Simulation summary

- FeNi2Zn (I4/mmm): DFT-r2SCAN magnetic moment 1.03 μB per atom
- AuHgCd2 (I4/mmm): DFT-r2SCAN magnetic moment 0.00 μB per atom